Simulation summary

Task: estimate the r²SCAN+rVV10 result for CsRbK$_4$Bi$_2$ [P$\bar{6}$m2].
Answer: cell volume per atom 48 A^3/atom

Q: What does DFT-r2SCAN give for CsCl-type ErZn?
A: The unscreened free-carrier plasma energy ħω_p is 4.65 eV, the lowest plasmon energy is 13.22 eV, the solar absorptance of an opaque sample is 47 %, the visible transmittance T$_{vis}$ at a film thickness of 10 nm is 25 % and the average interband contribution to Im(ε) in the 800–2500 nm range is 14.

Q: What does HSE06+SOC give for mobile electrons in InGaAsP [R3m]?
A: The maximum S²σ/τ at 300 K is 1.2 ×10¹⁰ W/(m K² s), the maximum S²σ/τ at 600 K is 5.5 ×10¹⁰ W/(m K² s) and the maximum S²σ/τ at 900 K is 14 ×10¹⁰ W/(m K² s).

Task: estimate the DFT-r2SCAN result for the (110) surface of Sr8Hf3Ge5O24 [I41/a] (remark: may be polar).
Answer: surface energy γ 1.5 J/m2